compound; space group; functional; remark; magnetic moment [μB per formula unit]
rhombohedral perovskite LaNiO3; -; r²SCAN+rVV10; -; 1.0
rhombohedral intermetallic RhCo; R-3m; TPSS; another spin order may be lower; 2.29
TiIrCoPt; F-43m; DFT-PBEsol; another spin order may be lower; 1.42
hexagonal magnesium zirconium carbide MgZr3C2; P63/mmc; DFT (r2SCAN); -; 0.00
SrMgIn2; Cmcm; r²SCAN+rVV10; -; 0.00
CsFeF4; P4/mmm; r²SCANh; -; 0.00
SrAl2S4; I4/m; DFT (r2SCAN); -; 0.00
tetragonal intermetallic CrMnPt4Al2; P4mm; hybrid DFT (HSE06); -; 0.00
trigonal AgScP2S6; P-31c; HSE06+D3; -; 0.00
tetragonal intermetallic NbW3Co8; P-4m2; hybrid DFT (HSE06); another spin order may be lower; 19.09
orthorhombic intermetallic FePd3Ni4; Immm; DFT-PBEsol; another spin order may be lower; 6.82
Cs4Au7Sn2; R-3m; DFT (r2SCAN); -; 0.00